tetragonal Au2GaAsSe4 [I-4, #82], on the lattice of Ag2GaAsSe4 | PBEsol | onset of strong absorption (10 per μm): 1.004 eV | reflectance at 589 nm: 41.51 % | refractive index at 589 nm: 2.801 | extinction coefficient at 589 nm: 2.170 | refractive index at 193 nm: 1.802 | extinction coefficient at 193 nm: 2.033
hexagonal Sr2Zn2Sb2O [P63/mmc, #194] | r2SCAN | rms displacement along one axis at 0 K (Sr): 0.045 Å | rms displacement along one axis at 0 K (Zn): 0.046 Å | rms displacement along one axis at 0 K (Sb): 0.038 Å | rms displacement along one axis at 0 K (O): 0.063 Å
orthorhombic HfFeGe [Pnma, #62] | r2SCAN | Curie temperature: 679 K | mean field temperature: 982 K | Curie Weiss temperature: 982 K | magnon bandwidth: 395 meV
Ag3ScSb3Se8 [R-3m] | r2SCAN | interband ε2 (3 eV): 23 | interband ε2 (5 eV): 6.1
MoO3 [P63/m], W on Mo's site | r2SCAN with HSE06 band edges (remark: further charges may be stable) | zero phonon line (electron capture at charge +1): 3.36 eV | relaxation energy (electron capture at charge +1): 1.12 eV | mean phonon energy (electron capture at charge +1): 62 meV | lower bound on the Huang Rhys factor (electron capture at charge +1): 18.0 | classical barrier to nonradiative capture (electron capture at charge +1): 1.13 eV | emission peak if radiative (electron capture at charge +1): 2.25 eV
trigonal BaSi2 | r2SCAN + spin-orbit coupling (remark: The undoped crystal's own electrons and holes change the coefficient by 10 μV/K or more up to 10²¹ per cm³ at 300 K, up to 10²¹ at 600 K and up to 10²¹ at 900 K, and the second set's often at heavier doping and lower temperature too. Those values, of which some even have their sign reversed, hang on the overlap, and on giving electrons and holes the same relaxation time. r2SCAN can close a real gap. HSE06 gives these bands no gap) | undoped conductivity over relaxation time (300 K): 240 ×10¹⁸ per Ω m s | undoped conductivity over relaxation time (600 K): 240 ×10¹⁸ per Ω m s | undoped conductivity over relaxation time (900 K): 250 ×10¹⁸ per Ω m s
cubic ordered Zr0.25Ti0.75N [Pm-3m, #221] | r2SCAN | bulk modulus: 282 GPa
rhombohedral TaCoNiSi3 [R3m, #160] | r2SCAN | density of states within about 0.4 eV of the Fermi level: 0.221 states/eV per atom
monoclinic SrTcN3 [C2/c, #15] | r2SCAN | mean Bader charge (Sr): 1.60 e | mean Bader charge (Tc): 2.01 e | mean Bader charge (N): -1.20 e
monoclinic Ba2MgCdZn2Se6 [C2/m, #12] | PET-OMat-S (machine-learned potential) (remark: without LO-TO splitting) | highest zone-center phonon: 223 cm⁻¹
monoclinic NbS2Br2 [C2/m, #12], freestanding sheet, 1 layer | MVS | surface electron affinity: 4.04 eV
amorphous Hf80Al20 oxide | r2SCAN+rVV10 (remark: a learned potential made the glass) | density: 8.52 g/cm³